Simulation summary

Q: What does r²SCAN give for LuZrRu6B [F-43m]?
A: The average volume per atom is 14.6 Å³/atom.

Task: estimate the Stillinger-Weber (force field) result for ordered ZnS0.5Te0.5 [R3m, rhombohedral] (+0.75% equibiaxial strain in (0001)).
Answer: average volume per atom 24.5 Å³/atom

Q: What does r²SCAN+rVV10 give for RbH2IBr2 [Cm]?
A: The average volume per atom is 30.4 Å³/atom.

Q: What does PET-OMat-S (machine-learned potential) give for Ta2W3 [R-3m]?
A: The average volume per atom is 16.9 Å³/atom.